Q: What does DFT-r2SCAN give for Tl₂Sn₂S₃ (No. 12)?
A: The density is 6.392 g/cm³, the mean distance to the nearest neighbour is 2.714 Å, the lattice constant a is 13.51 Å, the lattice constant b is 4.105 Å, the lattice constant c is 7.008 Å and the β of the conventional cell is 97.01 °.
When Tl2Sn2S3 (monoclinic) is measured, the density is 6.54 g/cm³.

Task: estimate the DFT-r2SCAN result for Cs₃Ac(AsO₄)₂ (No. 164).
Answer: field gradient Vzz (Ac) 6.08 ×10²¹ V/m², field gradient's asymmetry (Ac) 0.00, field gradient Vzz (As) -5.83 ×10²¹ V/m², field gradient's asymmetry (As) 0.00, quadrupole coupling size (As) 43.9 MHz and highest NQR line (As) 21.9 MHz